First-principles data

At the r2SCAN+rVV10 level, CsMnS2 (C2/m) shows a magnitude of e²qQ/h at the Mn site of 5.74 MHz and a highest Mn NQR frequency of 1.65 MHz.
At the r²SCAN level, MoGe (P213) shows a magnitude of e²qQ/h at the Ge site of 38.1 MHz and a highest Ge NQR frequency of 6.35 MHz.
At the r²SCAN level, Ce2SbO2 (I4/mmm) shows a magnitude of e²qQ/h at the O site of 0.278 MHz and a highest O NQR frequency of 0.080 MHz.
According to r2SCAN+U, TiMgCsF6 (Imma) has a magnitude of e²qQ/h at the Mg site of 6.58 MHz, a highest Mg NQR frequency of 1.97 MHz, an EFG tensor eigenvalue V_zz for Ti of 6.95 ×10²¹ V/m², an EFG asymmetry parameter η at the Ti site of 0.73, a magnitude of e²qQ/h at the Ti site of 41.5 MHz and a highest Ti NQR frequency of 8.39 MHz.